DFT results

We ran DFT-r2SCAN on FNbO₃Tl₂ (I4mm) and found that its cell volume V (14 atoms) is 237.1 Å³ and its volume per atom is 16.93 Å³.